Calculated properties

Ti4Nb7Mo (I4/mmm) by SevenNet-l3i5 (machine-learned potential) → shear modulus (Hill average) 15.11 GPa, Young's modulus (Hill average) 43.84 GPa, elastic constant C11 170.1 GPa, elastic constant C12 147.8 GPa, elastic constant C13 130.8 GPa, elastic constant C33 179.1 GPa